Crystal & Space group & Case & Functional & Result \\
\hline
NaAuTe & P63/mmc & temperature: 600 & PET-OMAD, anharmonic (SCPH), on a structure that the potential relaxed and DFT didn't & vibrational entropy at 600 K by SCPH in a learned potential 198.3 J/(mol K); temperature from which it is stable by SCPH in a learned potential 0.0 K \\
KCdSb & P4/nmm & temperature: 600 & PET-MAD, anharmonic (SCPH), on a structure that the potential relaxed and DFT didn't & vibrational entropy at 600 K by SCPH in a learned potential 192.3 J/(mol K); temperature from which it is stable by SCPH in a learned potential 0.0 K; anharmonicity σ, without zero-point motion, at 600 K by SCPH in a learned potential 0.41 \\